Calculations on wurtz-kesterite Li$_2$ZnSnSe$_4$ with r²SCAN (remark: signs depend on the cell's orientation) yield a 11 component of the linear electro-optic tensor r of 3.43 pm/V, a 21 component of the linear electro-optic tensor r of -1.62 pm/V, a 62 component of the linear electro-optic tensor r of -1.61 pm/V, a 31 component of the linear electro-optic tensor r of -1.46 pm/V, a 53 component of the linear electro-optic tensor r of -1.31 pm/V and a 42 component of the linear electro-optic tensor r of -0.61 pm/V. Calculations on KYSiSe$_4$ [P2$_1$, No. 4] with r²SCAN+rVV10 yield a V$_{zz}$ at the Si nucleus of -0.80 ×10²¹ V/m² and an asymmetry parameter η of the Si EFG tensor of 0.67.